Task: estimate the DFT-r2SCAN result for trigonal BaSnV<sub>2</sub>O<sub>8</sub> in P-3, no. 147.
Answer: C11 58.0 GPa, C12 -7.3 GPa, C13 27.8 GPa, C33 90.9 GPa, C44 35.8 GPa and C14 7.9 GPa